Within r²SCAN, Al₃Ni₅Si₅ (R3m) is found to have a conventional cell volume (hexagonal axes) of 496.5 Å³, a number of atoms in the cell of 39 and a volume per atom of 12.73 Å³.

Within optB88-vdW, ZnCuO₂ (P4̄m2) (remark: doubtful) is found to have a conventional cell volume (4 atoms) of 47.89 Å³.